DFT results

1. cubic HfFeIrIn (F-43m, No. 216): r2SCAN unit cell volume (16 atoms) 264.8 Å³, volume per atom 16.55 Å³
2. wurtzite-derived orthorhombic zinc tin nitride (Pna2_1, No. 33): r2SCAN unit-cell volume (16 atoms) 215.5 Å³
3. K2Cd(CN)4 (Fd-3m): BEEF-vdW cell volume V 2253 Å³, number of atoms in the cell 88, volume per atom 25.60 Å³
4. trigonal MgPdTeO6 (P321, No. 150): r2SCAN unit cell volume (27 atoms) 288.6 Å³
5. orthorhombic KTe (dipotassium ditelluride) (Pbam, No. 55): r2SCAN+D3(BJ) unit cell volume (8 atoms) 277.5 Å³
6. Pd3Te2 (Cmcm): r2SCAN+rVV10 unit cell volume (Z = 4) 390.6 Å³, volume per atom 19.53 Å³
7. monoclinic Ca3Pd4Sn7 (C2/m, No. 12): r2SCAN unit cell volume (28 atoms) 640.6 Å³
8. orthorhombic ScMnCo (Imma, No. 74): SevenNet-0 (machine-learned potential) (remark: not the ground state) unit cell volume (12 atoms) 164.7 Å³